{"formula": "CuGeLa3Se7", "sg": "P63, No. 173", "xc": "r2SCAN and r2SCAN+rVV10", "n (E ⊥ c)": 2.838, "index of refraction for c-polarized light": 2.796}
{"formula": "AsMgPSr2", "sg": "Cmc21, No. 36", "xc": "r2SCAN and r2SCAN+rVV10", "index of refraction for a-polarized light": 2.682, "n_b": 2.639, "index of refraction for c-polarized light": 2.703}
{"formula": "GaIn3O6", "sg": "Cmc21, No. 36", "xc": "r²SCAN", "index of refraction for a-polarized light": 2.105, "n_b": 2.086, "index of refraction for c-polarized light": 2.127}
{"formula": "AgZnVO4", "sg": "I-4", "xc": "r²SCAN", "n (E ⊥ c)": 1.943, "index of refraction for c-polarized light": 2.038}